Simulation summary

Fe7Mn2Y3 (space group R-3m, #166) was studied in r2SCAN meta-GGA, where its magnetic moment equals 21.73 μB per formula unit.
Within r²SCAN+U, CsCuF5Ni (space group Imma, #74) is found to have a net magnetisation per formula unit of 1.00 μ_B.
Cr2Ni3Pt3 (space group Fmmm, #69) was studied in v2-sregTM (remark: another spin order may be lower), where its total spin moment equals 4.41 μB/formula unit.
As2U (space group P4/nmm, #129) was studied in DFT (PBE), where its magnetic moment equals 0.00 μB/formula unit.
Within DFT (PBEsol), YMnB2 (space group Pnma) is found to have a magnetic moment of 0.00 μB per formula unit.
Within DFT (PBE), YZr2Co13C2 (space group P6/mmm) (remark: another spin order may be lower) is found to have a magnetic moment of 10.85 μB per formula unit.
AsCs2O6SbSr2 (space group P3, #143) was studied in r2SCAN meta-GGA, where its total magnetic moment equals 0.00 μB per formula unit.
B5C11Sc4 (space group Pm, #6) was studied in DFT (PBE), where its net magnetic moment equals 0.00 μB per formula unit.
GeRu2O6 (space group P-31m) was studied in PBEsol+SOC (remark: another spin order may be lower), where its total magnetic moment equals 1.76 μB/formula unit.
GdO3Y (space group P3m1, #156) was studied in PBE0 (remark: other calculations of this phase find no net moment), where its total spin moment per formula unit equals 7.0 μB.
A15 GaV3 was studied in r2SCAN meta-GGA (remark: other calculations of this phase find no net moment), where its net magnetic moment equals 1.86 μB/formula unit.
CoF2 (space group P42/mnm) was studied in TPSS (remark: other calculations of this phase find no net moment), where its magnetic moment equals 3.0 μB/formula unit.